Calculated properties

At the r²SCAN level, Li$_{9}$Hg (space group P4/mmm) shows a hyperbolic bandwidth of 0.00 eV, a C* of 0.00, a CIELAB L* of 97, a color coordinate a* of 0.00, a b* color value (+ yellow, − blue) of 0.00 and a lowest principal plasma energy of 5.62 eV.
According to r²SCAN+rVV10, K2TiNiH6 (space group P4/mmm) has a hyperbolic bandwidth of 0.99 eV, a C* of 6, a CIELAB L* of 55, a color coordinate a* of 2, a b* color value (+ yellow, − blue) of 5 and a lowest principal plasma energy of 0.93 eV.
According to r²SCAN, ZrMoSb (space group I4/mmm) has a hyperbolic bandwidth of 0.00 eV, a C* of 3, a CIELAB L* of 75, a color coordinate a* of -2, a b* color value (+ yellow, − blue) of -2 and a lowest principal plasma energy of 1.85 eV.
According to r²SCAN, Zr6PtSb2 (space group P-62m) has a hyperbolic bandwidth of 0.00 eV, a C* of 6, a CIELAB L* of 79, a color coordinate a* of -2, a b* color value (+ yellow, − blue) of 6 and a lowest principal plasma energy of 1.82 eV.
At the r²SCAN+rVV10 level, Lu$_{6}$SbTe$_{5}$ (space group P-3m1) shows a hyperbolic bandwidth of 0.00 eV, a C* of 10, a CIELAB L* of 59, a color coordinate a* of 2, a b* color value (+ yellow, − blue) of 10 and a lowest principal plasma energy of 4.23 eV.
According to r²SCAN+rVV10, CaZr2S3 (space group P-3m1) has a hyperbolic bandwidth of 0.68 eV, a C* of 3, a CIELAB L* of 76, a color coordinate a* of 0.00, a b* color value (+ yellow, − blue) of -3 and a lowest principal plasma energy of 1.90 eV.
According to r²SCAN, SrBi3 (space group Pm-3m) has a hyperbolic bandwidth of 0.00 eV, a C* of 2, a CIELAB L* of 89, a color coordinate a* of 2, a b* color value (+ yellow, − blue) of 1 and a lowest principal plasma energy of 6.56 eV.
At the r²SCAN level, CaPd$_{2}$Be$_{2}$ (space group I4/mmm) shows a hyperbolic bandwidth of 0.00 eV, a C* of 17, a CIELAB L* of 87, a color coordinate a* of -3, a b* color value (+ yellow, − blue) of 16 and a lowest principal plasma energy of 3.56 eV.